MnCoPt2 in P4/mmm
functional: r2SCAN
remark: not the ground state; doubtful
conventional cell volume (Z = 1): 56.72 Å³

Sr3CuZnSb3 in R3
functional: PBE
conventional cell volume (hexagonal axes, 24 atoms): 735.6 Å³

Ba2IrO6 in Fm-3m
functional: r2SCAN
conventional cell volume (36 atoms): 546.5 Å³

RuAl2 in I4/mmm
functional: PBEsol
remark: doubtful: it relaxed to a cell whose proportions differ from the given one's by over 8%
conventional cell volume (6 atoms): 82.07 Å³

Ni2Te in Pnma
functional: r2SCAN
conventional cell volume: 181.3 Å³
number of atoms in the cell: 12

V6OsCo in Pm-3
functional: r2SCAN
conventional cell volume (Z = 1): 103.8 Å³
volume per atom: 12.98 Å³

Pb3MgSe4 in R-3m
functional: PBEsol
conventional cell volume (hexagonal axes): 633.5 Å³
number of atoms in the cell: 24
volume per atom: 26.40 Å³

NbIr in P4/mmm
functional: AM05
conventional cell volume (2 atoms): 30.93 Å³

Y3Hg2Ga in P4/mmm
functional: HSE06
conventional cell volume (6 atoms): 148.3 Å³

LaCo4Sn3Sb9 in R3
functional: r²SCAN+rVV10
conventional cell volume (hexagonal axes, 51 atoms): 1125 Å³
volume per atom: 22.05 Å³

ScNbGe in P4/nmm
functional: AM05
conventional cell volume (6 atoms): 111.2 Å³
volume per atom: 18.54 Å³

Sc3Al in P63/mmc
functional: PBEsol
conventional cell volume: 167.8 Å³
number of atoms in the cell: 8

ordered Mg0.2Zn0.8O in R-3m
functional: rigid-ion Morse (force field)
conventional cell volume (hexagonal axes, 30 atoms): 274.4 Å³

K2GaCoO4 in Pm
functional: HSE06
conventional cell volume (8 atoms): 142.8 Å³

Li2BaCrO4 in I-42m
functional: r2SCAN
conventional cell volume: 207.8 Å³
number of atoms in the cell: 16
volume per atom: 12.99 Å³

TaW2CN2 in P3m1
functional: MACE-MPA-0 (machine-learned potential)
conventional cell volume (Z = 1): 62.49 Å³